compound; symmetry; case; theory; remark; result; experiment
W₁₁HfSc₇SbO₄₈; P1, No. 1; -; r²SCAN; -; volume 18 Å³ per atom; -
Sc₅Sb₃S; P6₃/mcm, No. 193; -; r²SCAN; -; total magnetic moment per atom 0.0 μB per atom; -
TiLiKF₆; P312, No. 149; -; r²SCAN; -; VB1–VB2 splitting 0.00 eV; -
BiAl₂Au₈; C2/m, No. 12; -; r²SCAN; -; "imaginary part of the interband dielectric function at 3 eV 8.5; imaginary part of the interband dielectric function at 5 eV 4.8"; -
HgNiO3; R-3c; -; r²SCAN; -; volume 10 Å³ per atom; -
ZrN(100)/BeSe(100); -; -; r²SCAN+rVV10; -; "shortest film–substrate distance 1.64 Å; interface dipole potential step ΔV -1.89 eV"; -
Sn₂BaTe₃; P3̄m1, No. 164; 33% unlike-species pairs, P3m1 ordering; HSE; -; "D_calc 5.838 g/cm^3; average nearest-neighbor distance 3.264 Å; unit-cell edge length a 4.647 Å; lattice parameter c 23.05 Å"; -
hexagonal Si₃N₄(0001)/Ni(111); -; -; r²SCAN+rVV10; "an idealized interface; this method failed its lab check"; "inverse interfacial capacitance density in the static limit -1.1 m²/F; excess equivalent oxide thickness Δteq with ions relaxed in the field -0.4 Å"; -
Sn₄ZnPt₁₅; P4/mmm, No. 123; -; r²SCAN; -; "unscreened plasma energy of the conduction electrons 2.04 eV; minimum Drude plasma frequency over polarization directions 1.34 eV; lowest plasmon energy 22.42 eV; solar energy absorption of an opaque layer 40 %; visible transmittance T_vis at a film thickness of 10 nm 10 %; hyperbolic bandwidth 0.00 eV"; -
PuAl₂Ba₃O₈; P3̄m1, No. 164; -; r²SCAN+U; -; Js 0.21 T; -
CaNiSbO(PO4)2; Pnma; -; r²SCAN+U; -; total magnetic moment per atom 0.0 μB per atom; -
m-zirconium oxide; -; Ca-for-Zr substitution paired with a C-for-O substitution; HSE; "the host may rearrange around C_O–Ca_Zr(+2); the host may rearrange around C_O–Ca_Zr(+1)"; "E(+1/+2) - E_VBM 3.13 eV; E_CBM - E(+1/+2) 2.07 eV"; -
Rb4SeS5; Pmc21; -; HSE; -; calculated minimum direct band gap 2.26 eV; -
Li5AlH8; Cmmm; -; AFQMC on the volume (with the RPA's size correction); -; "V_AFQMC 8.98 Å³ per atom; AFQMC volume correction -1.0 %"; -
skutterudite Os₄CeP₁₂; -; -; r²SCAN; -; bulk modulus K 188 GPa; bulk modulus = 150 GPa (filled skutterudite, LaFe4P12 type, x-ray diffraction)
GaY₃O; Cmcm, No. 63; -; r²SCAN; -; formation enthalpy -1.6 eV per atom; -
CuLaCaSeS₂; Cmcm, No. 63; -; r²SCAN; -; static dielectric constant ε0 15; -
Zn₂TeSe; P4̄m2, No. 115; p-type transport; HSE06 with spin–orbit coupling; -; "Seebeck coefficient at 600 K and a carrier concentration of 1e+18 cm⁻³ 532 μV/K; Seebeck coefficient at 600 K and a carrier concentration of 1e+19 cm⁻³ 341 μV/K; Seebeck coefficient at 600 K and a carrier concentration of 1e+20 cm⁻³ 180 μV/K; Seebeck coefficient at 600 K and a carrier concentration of 1e+21 cm⁻³ 68 μV/K"; -
Ti₄As₃; I4̄3d, No. 220; neutral native As interstitial, cell size N_atoms = 28; r²SCAN; -; N(E) within ~0.4 eV of EF 0.701 states/eV per atom; -
C₄H₁₄MnN₈O₆; P1̄, No. 2; -; r²SCAN+rVV10; -; formation enthalpy -0.5 eV per atom; -
LuSi on Si(110), with segregated Zn; -; -; r²SCAN; -; specific interface energy γi 0.81 J/m2; -
Ba₅Si₂N₆; C2/c, No. 15; -; r²SCAN shifted to the HSE06 gap; -; "calculated absorption threshold measured from the band-gap energy 0.49 eV; direct absorption onset at α = 10 μm⁻¹ 2.87 eV; direct optical absorption coefficient α at λ = 589 nm 0.028 per μm; limiting efficiency of a 0.5-micrometre-thick solar cell based on the direct absorption spectrum 11.7 %"; -
GaAgTeSe; Cc, No. 9; N-for-Te substitution, at the chemical potential limit most favorable to the defect; r²SCAN+rVV10 with HSE06 band edges; -; energy of defect formation with the Fermi level at the gap centre 2.52 eV; -
MnAcCsSe₃; Cmcm, No. 63; -; r²SCAN+rVV10; -; "density-of-states mass of conduction electrons 3.7 m_0; conduction-band effective DOS at 300 K 1.8e+20 per cm³; energy offset of the next same-spin conduction band 0.09 eV; hole mass 2.8 m_0; valence band DOS mass 4.0 m_0; valence-band effective DOS at 300 K 2e+20 per cm³"; -